First-principles data

r²SCAN predicts that La4 Sb1 Si1 in #15 has an energy above hull of 93 meV/atom, a cohesive energy of 4.58 eV/atom, a density of 6.20 g/cm³ and a formation energy with spin-orbit coupling of -0.760 eV/atom.
r²SCAN predicts that Mn1 O6 Pa1 Pb1 in #5 has an energy above hull of 180 meV/atom, a cohesive energy of 5.60 eV/atom, a density of 8.26 g/cm³ and a formation energy with spin-orbit coupling of -2.308 eV/atom.